With MACE-MPA-0 (machine-learned potential), we obtain for Ta11Mo in Cmmm a cell volume V of 432.3 Å³ and a number of atoms in the cell of 24.
With r2SCAN, we obtain for CoNi9 in Cmcm a cell volume V (40 atoms) of 424.4 Å³.
With HSE06, we obtain for CsKCdO2 in C2/m a cell volume V of 445.0 Å³ and a number of formula units Z of 4.
Calculations on PbI2 in R3m, #160 with r2SCAN+rVV10 yield a cell volume V (hexagonal axes, 18 atoms) of 755.5 Å³.
Calculations on Hf2TaCoSi4 in Pmm2, #25 with MACE-MPA-0 (machine-learned potential) yield a cell volume V of 123.8 Å³ and a number of atoms in the cell of 8.
Calculations on Zr3Mn2Pd in P4/mmm, #123 with BLYP yield a cell volume V (Z = 1) of 106.4 Å³.
With r2SCAN, we obtain for Zr3TaC in Pm-3m, #221 a cell volume V of 94.39 Å³ and a number of atoms in the cell of 5.
Calculations on ScGe2SbSe5 in Cm with r2SCAN+rVV10 yield a cell volume V of 446.2 Å³ and a number of formula units Z of 2.
Calculations on BaSr3O4 in Pm-3m, #221 with PET-OMAD-S (machine-learned potential) yield a cell volume V of 143.7 Å³ and a number of formula units Z of 1.
With r2SCAN, we obtain for As2O3 in I213, #199 a cell volume V of 348.6 Å³ and a number of atoms in the cell of 20.
With HSE06, we obtain for Y2Mg7S10 in C2/m a cell volume V of 745.9 Å³ and a number of formula units Z of 2.
With vdW-DF-cx, we obtain for Cu3Sn in I4/mmm a cell volume V (8 atoms) of 111.8 Å³.
With r2SCAN, we obtain for ScZrZn in Cmcm, #63 a cell volume V of 245.0 Å³ and a number of atoms in the cell of 12.
Calculations on Ta2MoWO11 in R3m with LDA yield a cell volume V (hexagonal axes) of 664.5 Å³, a number of formula units Z of 3 and a volume per atom of 14.77 Å³.
With SevenNet-l3i5 (machine-learned potential), we obtain for AlScO3 in R32, #155 a cell volume V (hexagonal axes) of 310.2 Å³, a number of atoms in the cell of 30 and a volume per atom of 10.34 Å³.
With r2SCAN, we obtain for BaHfN2 in Pna21, #33 a cell volume V of 316.5 Å³ and a number of atoms in the cell of 16.